DFT results

| Compound | Space group | Functional | Static dielectric constant |
|---|---|---|---|
| Na8S3O | Pm-3m, No. 221 | GGA-PBEsol | 8.3 |
| Na3Al3(BO3)4 | F-43c | r²SCAN | 4.0 |
| NaBiS2 | R-3m, No. 166 | GGA-PBE | 48.3 |
| Al4As3P | P-43m, No. 215 | GGA-PBE | 11.3 |